Computed values

We ran r²SCAN on orthorhombic Zr₃TaN₂ (space group Cmcm) and found that its avg. imaginary dielectric constant from band-to-band transitions (800–2500 nm) is 23.3, its ⟨σ_abs⟩/V over the 700–1350 nm band for a small sphere in H₂O is 7.3 μm² per μm³ and its ⟨σ_abs⟩/V over the 400–700 nm band for a small sphere in H₂O is 14.9 μm² per μm³.